formula & symmetry & method & remark & Pugh's ratio B/G & longitudinal sound velocity v$_{L}$ [km/s] & transverse sound velocity [km/s] & Debye-averaged speed of sound [km/s] & characteristic Debye temperature Θ [K] & κ$_{L}$,min [W m⁻¹ K⁻¹] \\
\hline
MgCdSi$_{2}$P$_{4}$ & I$\bar{4}$ & r2SCAN & - & 2.02 & 6.57 & 3.59 & 4.00 & 431 & 1.0 \\
VRhIr$_{6}$ & P4/mmm & r2SCAN & metallic, and in good metals electrons carry most of the heat & 1.62 & 5.73 & 3.33 & 3.70 & 457 & 1.2 \\
Ba$_{2}$Mn$_{2}$P$_{2}$N & C2/m & r2SCAN & metallic, and in good metals electrons carry most of the heat & 1.53 & 4.49 & 2.66 & 2.94 & 316 & 0.71 \\
In$_{3}$Ga$_{4}$Sn$_{2}$ & P$\bar{1}$ & r2SCAN & metallic, and in good metals electrons carry most of the heat & 6.28 & 2.91 & 1.05 & 1.20 & 123 & 0.34 \\
LaNi$_{2}$GaP & P4/nmm & r2SCAN & metallic, and in good metals electrons carry most of the heat & 2.12 & 5.36 & 2.89 & 3.22 & 380 & 0.97 \\
ScPt$_{5}$Al & P4/mmm & r2SCAN & metallic, and in good metals electrons carry most of the heat & 2.38 & 4.46 & 2.32 & 2.59 & 306 & 0.80 \\
TiMnPtAl & F$\bar{4}$3m & r2SCAN & - & 1.71 & 6.10 & 3.50 & 3.88 & 485 & 1.3 \\
G-phase Sc$_{6}$Ni$_{16}$Si$_{7}$ & - & r2SCAN & metallic, and in good metals electrons carry most of the heat & 1.91 & 6.84 & 3.80 & 4.23 & 541 & 1.5 \\
Hf$_{3}$CoRu$_{2}$ & P4/mmm & r2SCAN & metallic, and in good metals electrons carry most of the heat & 1.94 & 4.86 & 2.68 & 2.99 & 349 & 0.88 \\
Y$_{3}$ScSe$_{4}$ & Cmmm & r2SCAN & metallic, and in good metals electrons carry most of the heat & 2.24 & 4.89 & 2.59 & 2.89 & 303 & 0.69 \\
BaCaMgAs2 & Cmc21 & r²SCAN+rVV10 & - & 1.49 & 4.54 & 2.70 & 2.99 & 293 & 0.60 \\
Sr$_{2}$AlVO$_{5}$ & Ima2 & r²SCAN+U & - & 1.90 & 6.99 & 3.89 & 4.33 & 547 & 1.5 \\
Sc$_{3}$HfNi$_{4}$ & I4/mmm & r2SCAN & metallic, and in good metals electrons carry most of the heat & 2.45 & 5.18 & 2.66 & 2.98 & 354 & 0.93 \\
Mg$_{2}$Pd$_{3}$Au & Cmmm & r2SCAN & metallic, and in good metals electrons carry most of the heat & 2.66 & 4.41 & 2.21 & 2.47 & 294 & 0.78 \\
MgPd2Al5 & Immm & r2SCAN & metallic, and in good metals electrons carry most of the heat & 4.53 & 5.11 & 2.11 & 2.39 & 276 & 0.78 \\
LaCoNi2Ga4 & R-3m & r2SCAN & metallic, and in good metals electrons carry most of the heat & 2.00 & 4.84 & 2.65 & 2.95 & 349 & 0.89 \\
Ba2AuO2Br & R-3m & r²SCAN+rVV10 & - & 3.40 & 3.30 & 1.52 & 1.71 & 171 & 0.40 \\
antifluorite rubidium oxide & - & r²SCAN+rVV10 & - & 2.60 & 3.32 & 1.67 & 1.87 & 191 & 0.43 \\
barium tellurate (BaTeO$_{4}$) & I4$_{1}$/a & r2SCAN & - & 2.39 & 4.28 & 2.22 & 2.48 & 287 & 0.73 \\
C$_{7}$H$_{9}$NO & Pc & r²SCAN+rVV10 & - & 1.67 & 4.14 & 2.39 & 2.66 & 389 & 1.2 \\
La2B5 & C2/c & r2SCAN & metallic, and in good metals electrons carry most of the heat & 1.78 & 5.77 & 3.27 & 3.63 & 445 & 1.2 \\
La$_{4}$CuGa$_{3}$ & P4/mmm & r2SCAN & metallic, and in good metals electrons carry most of the heat & 2.07 & 3.72 & 2.02 & 2.25 & 226 & 0.49 \\
Sc$_{6}$ON$_{5}$ & C2/m & r2SCAN & metallic, and in good metals electrons carry most of the heat & 1.29 & 9.91 & 6.12 & 6.75 & 896 & 2.5 \\
Zr7S12 & P-1 & r2SCAN & metallic, and in good metals electrons carry most of the heat & 1.55 & 5.11 & 3.01 & 3.33 & 353 & 0.79 \\
C$_{12}$H$_{10}$Eu$_{2}$O$_{16}$ & P$\bar{1}$ & r²SCAN+rVV10 & - & 2.14 & 4.94 & 2.65 & 2.96 & 408 & 1.2 \\
LaTiPd$_{6}$ & P4/mmm & r2SCAN & metallic, and in good metals electrons carry most of the heat & 2.46 & 4.68 & 2.40 & 2.69 & 314 & 0.81 \\
palladium metaarsenate (PdAs$_{2}$O$_{6}$) & Pmna & r2SCAN & - & 1.80 & 3.33 & 1.88 & 2.10 & 253 & 0.65 \\
Ba$_{2}$SrIn$_{2}$Sb$_{4}$ & C2/m & r²SCAN+rVV10 & metallic, and in good metals electrons carry most of the heat & 2.08 & 3.16 & 1.71 & 1.91 & 174 & 0.34 \\
lutetium molybdate (Lu$_{2}$Mo$_{3}$O$_{12}$) & C2/c & r2SCAN & - & 2.19 & 4.67 & 2.49 & 2.78 & 353 & 0.98 \\
ScTaPt$_{2}$Sn$_{2}$ & Pmn2$_{1}$ & r2SCAN & - & 2.16 & 4.58 & 2.45 & 2.74 & 296 & 0.70 \\
V$_{5}$O$_{9}$ & P1 & r²SCAN+U & - & 2.06 & 8.44 & 4.58 & 5.11 & 704 & 2.1 \\
La2Mg3Zn3 & R3m & r2SCAN & metallic, and in good metals electrons carry most of the heat & 1.63 & 4.32 & 2.51 & 2.78 & 291 & 0.64 \\